DFT results

At the r2SCAN level, PbMg₈Si₇F₄₈ (P1, #1) shows a total moment μ_tot of 0.00 μB per formula unit.
At the r2SCAN level, Ti3Re2Cu (P4/mmm) shows a total magnetic moment of 0.00 μB per formula unit.